DFT results

| crystal | functional | specific interface energy γ$_i$ [J/m2] |
|---|---|---|
| Ni$_3$Ge–AlAs(001) interface | r2SCAN meta-GGA | 1.19 |
| Au$_3$Cu–AlN(000$\bar{1}$) interface | r2SCAN meta-GGA | 1.70 |